Computed values

Within r2SCANh, ThMn12-type titanium beryllide is found to have a stiffness matrix element C33 of 339 GPa, a stiffness matrix element C44 of 142 GPa and a stiffness matrix element C66 of 126 GPa.

orthorhombic cesium lead tribromide in Pnma, no. 62 was studied in r²SCAN, where its stiffness matrix element C33 equals 20.8 GPa.

CaGe2Br6 in R-3m, no. 166 was studied in rVV10, where its stiffness matrix element C33 equals 25.26 GPa, its stiffness matrix element C44 equals 7.32 GPa and its Poisson's ratio (Voigt–Reuss–Hill average) equals 0.290.

Within PBEsol+D3(BJ), Ca3BPO3 in P63/mmc, no. 194 is found to have a stiffness matrix element C33 of 112.7 GPa, a stiffness matrix element C44 of 39.34 GPa, a Poisson's ratio (Voigt–Reuss–Hill average) of 0.223, an isotropic aggregate VP of 7.222 km/s, an isotropic aggregate VS of 4.314 km/s and a θD^el of 568.5 K.

Ga3In2N5 in R3m, no. 160 was studied in GGA-PBEsol, where its stiffness matrix element C33 equals 335.9 GPa, its stiffness matrix element C44 equals 59.49 GPa, its Poisson's ratio (Voigt–Reuss–Hill average) equals 0.300, its empirical Vickers hardness estimate equals 11.11 GPa, its isotropic aggregate VP equals 6.294 km/s and its isotropic aggregate VS equals 3.362 km/s.

Within GGA-PBEsol, WVNb in P-3m1, no. 164 is found to have a stiffness matrix element C33 of 285.5 GPa, a stiffness matrix element C44 of 63.29 GPa, a Γ-point frequency of the computational cell's topmost phonon branch of 274.7 cm-1, a mixing energy relative to V2W and Nb2W in the P-3m1 structure of 31.04 meV atom⁻¹, a Poisson's ratio (Voigt–Reuss–Hill average) of 0.398 and an isotropic aggregate VP of 5.008 km/s.

Within r²SCAN, orthoferrosilite (ferrous metasilicate) is found to have a stiffness matrix element C33 of 128 GPa, a stiffness matrix element C44 of 53.9 GPa and a stiffness matrix element C66 of 56.6 GPa.

Within HSE, YRh2NiB in P4/mmm is found to have a stiffness matrix element C33 of 314.5 GPa, a stiffness matrix element C44 of 66.51 GPa, a Poisson's ratio (Voigt–Reuss–Hill average) of 0.300, an isotropic aggregate VP of 5.874 km/s, an isotropic aggregate VS of 3.141 km/s and a θD^el of 436.0 K.